With r²SCAN, we obtain for carlinite (thallium(I) sulfide) a volume of the unit cell (hexagonal axes) of 2488 Å³, a number of formula units Z of 27 and a volume per atom of 30.71 Å³.
With rSCAN, we obtain for Nb5MoN6 (P-6m2) a unit cell volume (Z = 1) of 130.6 Å³.
Calculations on YNi2Si2 (I4/mmm) with PET-MAD-S 1.6 (machine-learned potential) yield a volume of the unit cell (10 atoms) of 147.8 Å³ and a volume per atom of 14.78 Å³.
Calculations on tetragonal chromium monoboride with PBEsol yield a cell volume (Z = 8) of 130.0 Å³ and a volume per atom of 8.126 Å³.
With PET-OMat-S (machine-learned potential), we obtain for Co4PdNi3 (C2/m) a unit cell volume (Z = 2) of 183.4 Å³ and a volume per atom of 11.46 Å³.
Calculations on face-centered cubic iridium with PET-OMat-S (machine-learned potential) yield a unit cell volume of 58.06 Å³ and a number of atoms in the cell of 4.
Calculations on CsCoUSe3 (P21/m) with r2SCAN+rVV10 yield a cell volume V of 366.0 Å³, a number of atoms in the cell of 12 and a volume per atom of 30.50 Å³.
Calculations on Hf2Zr6ON (Fm-3m) with SevenNet-0 (machine-learned potential) yield a unit-cell volume of 752.1 Å³ and a number of atoms in the cell of 40.
Calculations on MgIr2Ga (Fm-3m) with r²SCAN yield a cell volume (16 atoms) of 224.8 Å³ and a volume per atom of 14.05 Å³.
With r2SCAN+rVV10, we obtain for La5Sn2O12 (C2/m) a volume of the unit cell (38 atoms) of 597.8 Å³.
Calculations on NiPtCu8 (P4/m) with PET-MAD-S 1.6 (machine-learned potential) yield a unit cell volume of 118.1 Å³ and a number of atoms in the cell of 10.
With LDA, we obtain for InGaS2 (P6_3mc) a unit-cell volume of 182.4 Å³ and a number of atoms in the cell of 8.